Simulation summary

ordered In0.875Al0.125Sb (F-43m, No. 216), p-type transport
functional: HSE06 + spin-orbit coupling
Seebeck coefficient at 300 K and a carrier concentration of 1e+18 cm⁻³: 409 uV/K
Seebeck coefficient at 300 K and a carrier concentration of 1e+19 cm⁻³: 218 uV/K
Seebeck coefficient at 300 K and a carrier concentration of 1e+20 cm⁻³: 74 uV/K

AgMg2InS4 (I-42m, No. 121), electron carriers
functional: HSE06 + spin-orbit coupling
Seebeck coefficient at 300 K and a carrier concentration of 1e+18 cm⁻³: -312 uV/K
Seebeck coefficient at 300 K and a carrier concentration of 1e+19 cm⁻³: -135 uV/K
Seebeck coefficient at 300 K and a carrier concentration of 1e+20 cm⁻³: -36 uV/K

BaSc2S4 (Pnma, No. 62), p-type transport
functional: r²SCAN + spin-orbit coupling
Seebeck coefficient at 300 K and a carrier concentration of 1e+18 cm⁻³: 498 uV/K
Seebeck coefficient at 300 K and a carrier concentration of 1e+19 cm⁻³: 303 uV/K
Seebeck coefficient at 300 K and a carrier concentration of 1e+20 cm⁻³: 133 uV/K
Seebeck coefficient at 300 K and a carrier concentration of 1e+21 cm⁻³: 48 uV/K

CaCd2As2 (P-3m1, No. 164), electron carriers
functional: r²SCAN + spin-orbit coupling
remark: The undoped crystal's own electrons and holes change the coefficient by 10 μV/K or more up to 10¹⁸ per cm³ at 900 K, and the second set's often at heavier doping and lower temperature too. Those values hang on the gap, and on giving electrons and holes the same relaxation time. r2SCAN usually makes a gap too narrow. HSE06 gives these bands a gap of 0.87 eV
Seebeck coefficient at 300 K and a carrier concentration of 1e+18 cm⁻³: -205 uV/K
Seebeck coefficient at 300 K and a carrier concentration of 1e+19 cm⁻³: -87 uV/K
Seebeck coefficient at 300 K and a carrier concentration of 1e+20 cm⁻³: -45 uV/K

PbSn3Te4 (Pm-3m, No. 221), electron carriers
functional: r²SCAN + spin-orbit coupling
remark: The undoped crystal's own electrons and holes change the coefficient by 10 μV/K or more up to 10¹⁹ per cm³ at 300 K, up to 10²⁰ at 600 K and up to 10²⁰ at 900 K, and the second set's often at heavier doping and lower temperature too. Those values, of which some even have their sign reversed, hang on the overlap, and on giving electrons and holes the same relaxation time. r2SCAN can close a real gap. HSE06 gives these bands no gap
Seebeck coefficient at 300 K and a carrier concentration of 1e+18 cm⁻³: -5 uV/K
Seebeck coefficient at 300 K and a carrier concentration of 1e+19 cm⁻³: -30 uV/K
Seebeck coefficient at 300 K and a carrier concentration of 1e+20 cm⁻³: -45 uV/K
Seebeck coefficient at 300 K and a carrier concentration of 1e+21 cm⁻³: -48 uV/K

IrP3O9 (P-1, No. 2), electron carriers
functional: HSE06 + spin-orbit coupling
Seebeck coefficient at 300 K and a carrier concentration of 1e+18 cm⁻³: -614 uV/K
Seebeck coefficient at 300 K and a carrier concentration of 1e+19 cm⁻³: -417 uV/K
Seebeck coefficient at 300 K and a carrier concentration of 1e+20 cm⁻³: -232 uV/K
Seebeck coefficient at 300 K and a carrier concentration of 1e+21 cm⁻³: -89 uV/K

Cu3AsO4 (I-42m, No. 121), electron carriers
functional: HSE06 + spin-orbit coupling
Seebeck coefficient at 300 K and a carrier concentration of 1e+18 cm⁻³: -343 uV/K
Seebeck coefficient at 300 K and a carrier concentration of 1e+19 cm⁻³: -160 uV/K
Seebeck coefficient at 300 K and a carrier concentration of 1e+20 cm⁻³: -45 uV/K

Ba3MoO6 (P21/c), holes
functional: r²SCAN + spin-orbit coupling
remark: The holes are so heavy that they may hop rather than move in bands, which the calculation assumes
Seebeck coefficient at 300 K and a carrier concentration of 1e+18 cm⁻³: 754 uV/K
Seebeck coefficient at 300 K and a carrier concentration of 1e+19 cm⁻³: 556 uV/K
Seebeck coefficient at 300 K and a carrier concentration of 1e+20 cm⁻³: 358 uV/K
Seebeck coefficient at 300 K and a carrier concentration of 1e+21 cm⁻³: 164 uV/K

ordered Sr0.75Ca0.25HfO3 (Pm, No. 6), p-type transport
functional: HSE06 + spin-orbit coupling
Seebeck coefficient at 300 K and a carrier concentration of 1e+18 cm⁻³: 712 uV/K
Seebeck coefficient at 300 K and a carrier concentration of 1e+19 cm⁻³: 514 uV/K
Seebeck coefficient at 300 K and a carrier concentration of 1e+20 cm⁻³: 326 uV/K
Seebeck coefficient at 300 K and a carrier concentration of 1e+21 cm⁻³: 167 uV/K

cubic antiperovskite Na3OCl, electron carriers
functional: HSE06 + spin-orbit coupling
Seebeck coefficient at 300 K and a carrier concentration of 1e+18 cm⁻³: -370 uV/K
Seebeck coefficient at 300 K and a carrier concentration of 1e+19 cm⁻³: -183 uV/K
Seebeck coefficient at 300 K and a carrier concentration of 1e+20 cm⁻³: -54 uV/K

C6H6CdN4O4 (P-1, No. 2), p-type transport
functional: r²SCAN + spin-orbit coupling
remark: The holes are so heavy that they may hop rather than move in bands, which the calculation assumes
Seebeck coefficient at 300 K and a carrier concentration of 1e+18 cm⁻³: 688 uV/K
Seebeck coefficient at 300 K and a carrier concentration of 1e+19 cm⁻³: 490 uV/K
Seebeck coefficient at 300 K and a carrier concentration of 1e+20 cm⁻³: 291 uV/K
Seebeck coefficient at 300 K and a carrier concentration of 1e+21 cm⁻³: 87 uV/K

Hg2CdTeSe2 (Cmc2_1, No. 36), p-type transport
functional: HSE06 + spin-orbit coupling
Seebeck coefficient at 300 K and a carrier concentration of 1e+18 cm⁻³: 465 uV/K
Seebeck coefficient at 300 K and a carrier concentration of 1e+19 cm⁻³: 276 uV/K
Seebeck coefficient at 300 K and a carrier concentration of 1e+20 cm⁻³: 116 uV/K
Seebeck coefficient at 300 K and a carrier concentration of 1e+21 cm⁻³: 33 uV/K